Calculated properties

GGA-PBEsol gives carbon-site arsenic (As_C) (next to 3 Nb and 1 Si) in Mo2NbSiC4 (space group #156) (1/16 substitution) a substitution energy of 0.7 eV.
r2SCAN+rVV10 gives beryllium telluride (space group #166) a largest phonon frequency in the Brillouin zone of 515 1/cm, a highest zone-center longitudinal optical phonon frequency of 488 1/cm, an arithmetic mean of the phonon frequencies of 256 1/cm, a Θ_D from the first moment of the phonon DOS of 491 K, a widest phononic band gap of 193 1/cm and a zero-point vibrational energy of 47.6 meV/atom.
HSE gives MoRu2Zn (space group Fm-3m) a crystal density of 10.90 g/cm3 and an energy above the convex hull of competing phases of -72 meV/atom.
HSEsol predicts that a (1 0 0)-oriented surface of BiPd8Pt2 (space group #12) (13.8 Å thin film) has a calculated VBM–CBM gap of 0.0 eV.
r2SCAN+rVV10 predicts that V(110) grown on CuBr(100) has a shortest nearest-neighbour distance across the interface of 2.46 angstrom and an interfacial dipole energy of -0.285 eV.
r²SCAN gives a disordered solid solution of BaTi0.905Zr0.095O3 (space group #221) (remark: The cell didn't keep the structure that is given, since the atoms of one kind of site moved 0.13 Å together, so its values are those of a distorted form) a mean Zr–O bond distance in the given structure of 2.10 angstrom and a mean Ti–O bond distance in the given structure of 2.02 angstrom.
r²SCAN gives Rh3Sc2Si5 (space group #15) an unscreened plasma energy of the conduction electrons of 2.20 eV, a lowest of the three principal unscreened plasma energies of 2.06 eV, a lowest plasmon energy of 19.24 eV, a solar absorptance of an opaque sample of 49 %, a visible transmittance T_vis at a film thickness of 10 nm of 27 % and a bandwidth of hyperbolic dispersion of 0.00 eV.
r²SCAN gives Sc12Pt6Bi (space group Im-3) an electric field gradient V_zz at Sc of -1.63 ×10²¹ V/m², an asymmetry parameter η of the Sc EFG tensor of 0.03, a modulus of the scandium nuclear quadrupole coupling e²Qq/h of 8.69 MHz, a highest Sc NQR frequency of 1.86 MHz and an electric field gradient V_zz at Bi of 0.00 ×10²¹ V/m².
PBEsol, with the gap widened to HSE06's predicts that LiMg2InTe4 (space group I-42m) has an ion-clamped dielectric constant (E_g increased to the HSE06 value) of 5.7 and a static dielectric constant ε_0 with a scissor correction to the HSE06 gap of 8.2.
r²SCAN predicts that Sc5Ge2Se2 (space group #64) has an elastic constant C44 of 48.7 GPa, an elastic constant C55 of 46.5 GPa and an elastic constant C66 of 28.9 GPa.
r2SCAN+rVV10 with HSE06 band edges predicts that Ga2O3(010) (β-gallia structure) with an In(101) overlayer has an E_c − E_F at the interface of 0.98 eV.
HSE gives TaGdPb2O6 (space group #12) a calculated lowest direct bandgap of 3.17 eV and a calculated E_g^SOC of 2.67 eV.
r2SCAN+U+rVV10 gives K3Cu2NiBr9 (space group C2/m) a ⟨q_Bader⟩(K) of 0.87 e, a ⟨q_Bader⟩(Cu) of 0.77 e, a ⟨q_Bader⟩(Ni) of 0.99 e and a ⟨q_Bader⟩(Br) of -0.57 e.
r²SCAN predicts that Fe2BaN2 (space group #72) has an asymptotic Curie temperature of -2310 K.
HSE gives Al2BNP2 (space group #8) (cell parameters taken from Ga2BNP2) a lowest optical-branch frequency at the BZ center (negative for an imaginary mode) of 191.4 1/cm.
r2SCAN+rVV10 gives ScRb3As2 (space group #72) an effective hole mass along the crystallographic c axis of 0.48 m₀, an effective mass of holes in the a direction of 0.80 m₀ and a b-axis hole mass m_h,b of 7.2 m₀.